Simulation summary

Formula; Theory; Cell volume (Z = 1) [Å³]
L12 Al3Y; PET-OMat-S (machine-learned potential); 77.53